compound; space group; theory; remark; result
calcite-type AlBO3; -; DFT (PBEsol); -; cell volume (hexagonal axes, Z = 6) 238.3 Å³
monoclinic GeSn5N8; Pm, no. 6; MACE-MPA-0 (machine-learned potential); -; unit cell volume (14 atoms) 228.3 Å³
orthorhombic K2VO(SeO4)2; P2_12_12_1, no. 19; r2SCAN+U+rVV10; -; "unit cell volume (Z = 4) 868.0 Å³; volume per atom 15.50 Å³"
monoclinic Bi4TeS5; C2/m, no. 12; r2SCAN+rVV10; -; "unit cell volume 591.8 Å³; number of formula units Z 2"
orthorhombic FeGe2SeTe2; Immm, no. 71; r2SCAN meta-GGA; not the ground state; "unit-cell volume 283.5 Å³; number of formula units Z 2"
hexagonal ReSSe; P6_3mc, no. 186; PBE+D3(BJ); -; unit cell volume (6 atoms) 106.6 Å³
tetragonal Zn2SiGeSb4; I-4, no. 82; r2SCAN meta-GGA; -; "volume of the conventional unit cell 447.3 Å³; number of formula units Z 2; volume per atom 27.96 Å³"
C12H16CuN4O4; P21/c; r2SCAN+rVV10; -; "conventional cell volume 679.3 Å³; number of atoms in the cell 74; volume per atom 9.180 Å³"
cubic InAs; Pa-3, no. 205; GFN1-xTB (tight binding); -; "unit cell volume 385.5 Å³; number of atoms in the cell 16"
W2N; P42/mnm; MACE-MPA-0 (machine-learned potential); -; "unit cell volume 75.72 Å³; number of atoms in the cell 6; volume per atom 12.62 Å³"
tetragonal HfZrGe2O8; I-4, no. 82; DFT-LDA; -; "volume of the unit cell 243.1 Å³; number of atoms in the cell 24"
LaNbGe3; P63/mmc; r2SCAN+rVV10; -; "unit cell volume (Z = 2) 205.9 Å³; volume per atom 20.59 Å³"
orthorhombic Sc8Fe2In; Imm2, no. 44; r2SCAN meta-GGA; -; "volume of the conventional unit cell 466.6 Å³; number of formula units Z 2"
triclinic Cd4Zn2Se2TeS3; P1, no. 1; HSE06 hybrid DFT; -; "cell volume V 312.6 Å³; number of formula units Z 1"
trigonal GeV2C2Sn; P3m1, no. 156; r2SCAN meta-GGA; -; "unit-cell volume 95.98 Å³; number of atoms in the cell 6"
PtNiGeSi; Pmn21; MACE-MPA-0 (machine-learned potential); -; volume of the conventional unit cell (8 atoms) 117.0 Å³